Calculated properties

compound & symmetry & case & theory & atomic volume [Å^3/atom] \\
\hline
CaSrO (Ca content 89.2%) & Fm-3m, No. 225 & randomly mixed alloy & DFT (r2SCAN) & 14.2 \\